Simulation summary

Q: What does r2SCAN give for the 119Sn Mössbauer parameters of tetragonal La2Cu4Ga3Sn in P-4m2, no. 115?
A: The Sn isomer shift relative to CaSnO3 or SnO2 is 1.78 mm/s, the Sn Mössbauer ΔEQ is 1.31 mm/s, the tin electric field gradient (Vzz) is -15.8 ×10²¹ V/m² and the EFG asymmetry parameter η at the Sn site is 0.00.

Q: What does r2SCAN give for the 119Sn Mössbauer parameters of monoclinic NiSnP in P21/c, no. 14?
A: The Sn isomer shift relative to CaSnO3 or SnO2 is 2.19 mm/s, the Sn Mössbauer ΔEQ is -0.65 mm/s, the tin electric field gradient (Vzz) is 7.35 ×10²¹ V/m² and the EFG asymmetry parameter η at the Sn site is 0.61.

Q: What does r2SCAN give for the 119Sn Mössbauer parameters of hexagonal Hf2SnB in P63/mmc, no. 194?
A: The Sn isomer shift relative to CaSnO3 or SnO2 is 2.09 mm/s, the Sn Mössbauer ΔEQ is 2.72 mm/s, the tin electric field gradient (Vzz) is -32.8 ×10²¹ V/m² and the EFG asymmetry parameter η at the Sn site is 0.00.

Task: estimate the r²SCAN+rVV10 result for the 119Sn Mössbauer parameters of monoclinic RbLaSnS4 in P21/m, no. 11.
Answer: Sn isomer shift relative to CaSnO3 or SnO2 1.23 mm/s, Sn Mössbauer ΔEQ 0.51 mm/s, tin electric field gradient (Vzz) -5.97 ×10²¹ V/m² and EFG asymmetry parameter η at the Sn site 0.47

Task: estimate the r2SCAN result for the 119Sn Mössbauer parameters of cubic RaEuHfSnO6 in F-43m, no. 216.
Answer: Sn isomer shift relative to CaSnO3 or SnO2 0.03 mm/s and Sn Mössbauer ΔEQ 0.00 mm/s

Q: What does r2SCAN give for the 119Sn Mössbauer parameters of rhombohedral SrSnB2S6 in R-3, no. 148?
A: The Sn isomer shift relative to CaSnO3 or SnO2 is 1.28 mm/s, the Sn Mössbauer ΔEQ is -0.01 mm/s, the tin electric field gradient (Vzz) is 0.074 ×10²¹ V/m² and the EFG asymmetry parameter η at the Sn site is 0.00.

Q: What does r2SCAN give for the 119Sn Mössbauer spectrum of LaMgMnSnO6 in Pc?
A: The Sn isomer shift relative to CaSnO3 or SnO2 is 0.21 mm/s, the Sn Mössbauer ΔEQ is 0.76 mm/s, the tin electric field gradient (Vzz) is -9.04 ×10²¹ V/m² and the EFG asymmetry parameter η at the Sn site is 0.27.

Task: estimate the r2SCAN result for the 119Sn Mössbauer spectrum of La5Pt2Sn in I4/mcm.
Answer: Sn isomer shift relative to CaSnO3 or SnO2 1.81 mm/s, Sn Mössbauer ΔEQ 0.29 mm/s, tin electric field gradient (Vzz) -3.45 ×10²¹ V/m² and EFG asymmetry parameter η at the Sn site 0.00